Task: estimate the r²SCAN result for SrRhPtGe$_{2}$ in #129.
Answer: mean Bader charge (Sr) 1.42 e, mean Bader charge (Rh) -0.60 e, mean Bader charge (Pt) -1.25 e and mean Bader charge (Ge) 0.22 e